First-principles data

When cinnabar-type HgTe(10-10) surface is calculated with r2SCAN+rVV10, the surface semilocal electron affinity is 4.20 eV and the surface semilocal ionisation energy is 4.97 eV. In experiments on HgTe (F-43m), the surface electron affinity is 5.5 eV and the surface ionisation energy is 5.5 eV (photoelectric threshold).